First-principles data

We ran r2SCAN+U on BaV4O9 [P2/c] (remark: without scattering by spins) and found that its a-axis lattice thermal conductivity κ_lat at 300 K (r2SCAN+U, phonon BTE) is 2.28 W m-1 K-1, its lattice contribution to the thermal conductivity along b at 300 K (Peierls–Boltzmann equation, r2SCAN with a Hubbard U correction) is 4.46 W m-1 K-1, its phonon thermal conductivity in the c direction at 300 K from the BTE with r2SCAN+U force constants is 4.40 W m-1 K-1, its lattice thermal conductivity along the most conductive direction at 300 K (BTE, r2SCAN+U) is 4.46 W m-1 K-1 and its average lattice thermal conductivity of the isotopically pure crystal at 300 K (BTE, r2SCAN+U) is 3.59 W m-1 K-1.